We ran r²SCAN+rVV10 on monoclinic CoScVS4 (C2/m) and found that its maximum on-site magnetic moment is 2.15 μ_B and its saturation magnetic polarisation J_s is 0.00 T.
When orthorhombic CuPtO2 (Pmna) is calculated with r²SCAN+U, the maximum on-site magnetic moment is 0.59 μ_B, the saturation magnetic polarisation J_s is 0.00 T and the lowest energy among non-FM spin configurations, referenced to FM is -31 meV per magnetic atom.
We ran r²SCAN+U on tetragonal V8Si3O16 (P-4m2) and found that its maximum on-site magnetic moment is 1.72 μ_B and its saturation magnetic polarisation J_s is 0.00 T.
When FeCo3Ni3B3 (P63mc) is calculated with DFT (r2SCAN), the maximum on-site magnetic moment is 2.10 μ_B, the saturation magnetic polarisation J_s is 0.79 T, the magnitude of the spin polarisation of the Fermi-level density of states is 12 % and the lowest energy among non-FM spin configurations, referenced to FM is 69 meV per magnetic atom.